Computed values

Formula & Symmetry & Theory & Result \\
\hline
PtLiSi & F-43m & r2SCAN meta-GGA & unit cell volume (Z = 4) 184.1 Å³ \\
C7H13IO5 & C2 & r2SCAN+rVV10 & unit cell volume (Z = 4) 978.6 Å³ \\
AlFe$_6$In$_4$MnO$_{18}$ & P1, No. 1 & r2SCAN+U+rVV10 & cell volume 324.0 Å³; number of atoms in the cell 30 \\
ZrVGe2 & P4/mmm & SevenNet-l3i5 (machine-learned potential) & unit cell volume (4 atoms) 75.75 Å³ \\
AcClS & F-43m, No. 216 & r2SCAN meta-GGA & conventional cell volume (Z = 4) 351.8 Å³ \\
2H-CuGaO2 & P63/mmc & rev-vdW-DF2 & volume of the unit cell (Z = 2) 91.07 Å³ \\
BiIO$_2$Sr & Cmcm, No. 63 & r2SCAN meta-GGA & volume of the unit cell (20 atoms) 466.8 Å³; volume per atom 23.34 Å³ \\
Pu$_2$Rb$_3$Se$_6$Ti & C2/m, No. 12 & r2SCAN+rVV10 & volume of the conventional unit cell 710.9 Å³; number of formula units Z 2; volume per atom 29.62 Å³ \\
BaPPt & P-6m2, No. 187 & r2SCAN meta-GGA & volume of the conventional unit cell (3 atoms) 72.72 Å³ \\
N$_3$NbTi$_2$ & C2/m, No. 12 & PET-MAD-S 1.6 (machine-learned potential) & unit cell volume (Z = 4) 238.7 Å³; volume per atom 9.946 Å³ \\
CdMgS$_4$Zn$_2$ & Cm, No. 8 & DFT (PBEsol) & unit-cell volume 340.9 Å³; number of formula units Z 2 \\
La$_2$O$_4$Sr & Pnma, No. 62 & r2SCAN meta-GGA & volume of the conventional unit cell 466.5 Å³; number of atoms in the cell 28 \\